{"formula": "In4 Mg1 Rh1", "sg": "I4/mcm, No. 140", "xc": "r²SCAN", "Rh 4d PDOS per atom integrated over occupied states": 8.5, "DOS-weighted average of E − EF over occupied Rh 4d states [eV]": -2.36, "In 5s PDOS per atom integrated over occupied states": 1.2, "DOS-weighted average of E − EF over occupied In 5s states [eV]": -5.36, "In 5p PDOS per atom integrated over occupied states": 2.1, "DOS-weighted average of E − EF over occupied In 5p states [eV]": -3.19}
{"formula": "BiSn3Te6", "sg": "P21/m", "xc": "r2SCAN+rVV10", "atomic volume [Å³ per atom]": 34.1}
{"formula": "Hf2 O1 Zr2", "sg": "P-3m1, No. 164", "xc": "PBEsol", "D(E) averaged from about 0.2 eV below to about 0.2 eV above EF [states/eV per atom]": 0.835, "Drude ħω_p (rms average over x, y and z) [eV]": 3.367, "ωp (basal plane) [eV]": 3.395, "unscreened plasma frequency along c [eV]": 3.310, "directionally averaged resistivity–mean free path product [10⁻¹⁶ Ω m²]": 14.32, "resistivity–mean free path product in the basal plane [10⁻¹⁶ Ω m²]": 14.42}
{"formula": "Ge1 N1 Ti2", "sg": "P6₃/mmc, No. 194", "xc": "r²SCAN", "ΔEf [eV per atom]": -1.30}